DFT results

GdSc22CrTe12Se24 (Pmm2), (011) surface; r2SCAN+rVV10 (remark: may be polar); surface energy: 0.65 J/m²
La2Ir5B4 (Fmmm), (012) surface; r²SCAN; surface energy: 1.85 J/m²
elpasolite-type AlCs2F6Na, (110) facet, 6.1 Å film; BEEF-vdW (remark: doubtful: it includes the strain energy of another functional's geometry); surface energy: 0.40 J/m²
N10OZr8 (R-3m, #166), (0001) facet; r²SCAN; surface energy: 0.97 J/m²
LaAuZn2Ge (I4mm), (100) surface, 4.2 Å film; r²SCAN; surface energy: 1.20 J/m²
Au5Sc3 (P4/mmm, #123), (111) facet; r²SCAN; surface energy: 1.27 J/m²
Rh4SrZn8 (I4/mmm, #139), (101) facet; r²SCAN; surface energy: 1.33 J/m²
Hf3NTi (C2/m, #12), (20-1) facet; r²SCAN; surface energy: 2.00 J/m²
Al6Lu17O36Ru (P1, #1), (001) facet; r²SCAN (remark: may be polar); surface energy: 1.57 J/m²
PmCu (Cmcm), (150) surface; r²SCAN; surface energy: 1.06 J/m²
Ca3P2Pt (Pnma, #62), (013) facet; r²SCAN; surface energy: 0.73 J/m²
GaLaO6Te (P312, #149), (10-10) facet; r²SCAN; surface energy: 1.18 J/m²
Ta6C3N (R3), (20-25) surface; r2SCAN+rVV10; surface energy: 3.41 J/m²
BO2SeY (Cmc2_1, #36), (110) facet, top layer Se, then Y; r²SCAN; surface energy: 0.43 J/m²
Mo4CH2 (Pbam, #55), (101) facet; r²SCAN; surface energy: 2.56 J/m²
HfIn2 (I4_1/amd, #141), (001) facet, 13.4 Å film; WC (remark: doubtful: it includes the strain energy of another functional's geometry); surface energy: 1.35 J/m²